AlNi4Ca2P3 (space group P-4m2) / DFT (r2SCAN) / unscreened plasma frequency 4.35 eV / RMS Fermi velocity 4.34 ×10⁵ m/s / product of resistivity and mean free path 11.8 ×10⁻¹⁶ Ω m² / ħω_p,min 4.00 eV / maximum Drude plasma frequency 4.52 eV / product of bulk resistivity and mean free path (ρ_0λ) along the optimal axis 10.5 ×10⁻¹⁶ Ω m²
NaAu(CN3S2)2·3H2O (space group P-1) / r²SCAN+rVV10 shifted to the HSE06 gap / n (λ = 589 nm, E at 3° to a) 1.85 / 589 nm refractive index for polarization 6° off the c-axis 2.14 / refractive index at 589 nm normal to the ac plane 2.26
PdBe5Te6 (space group P4_2/mmc), temperature: 300 / DFT (r2SCAN) / lattice thermal conductivity along the c axis at room temperature (BTE, r2SCAN) 9.03 W/(m K)
NaCuMnSe2S (space group Cmcm) / DFT (r2SCAN) / 3d-projected local density of states at the Fermi level per eV per copper atom 0.36 / 3d-projected local density of states at the Fermi level per eV per manganese atom 0.21 / 4p-projected local density of states at the Fermi level per eV per selenium atom 0.36 / 3p-projected local density of states at the Fermi level per eV per sulfur atom 0.49
Al-terminated V2AlC (0001) (211 MAX structure) with a Cu (111) overlayer / r²SCAN+rVV10 / reversible work per unit area to separate the interface into two free surfaces 3.46 J/m2 / W_ad (capped at 2γ_metal) 3.46 J/m2 / contact angle 30 degrees / interfacial distance 2.15 Å
double perovskite IrNd2NaO6 / r²SCAN shifted to the HSE06 gap (remark: 4f levels left out) / calculated blueshift of the absorption onset from the bandgap 0.05 eV / lowest photon energy with direct absorption coefficient α_dir ≥ 10 μm⁻¹ 1.71 eV / optical absorption coefficient for vertical transitions at a wavelength of 589 nm 7.8 per μm / ideal PCE at 0.5 μm absorber thickness (direct transitions only) 26.7 %
ScZn12 (space group I4/mmm), (101) surface, ending in half a plane of Zn over ScZn4 / DFT (r2SCAN) / work function 4.24 eV
Zn11CuY (space group C2/m) / DFT (r2SCAN) / elastic constant C11 140 GPa / elastic constant C12 70.6 GPa / elastic constant C13 66.3 GPa / elastic constant C22 171 GPa / elastic constant C23 67.2 GPa / elastic constant C33 170 GPa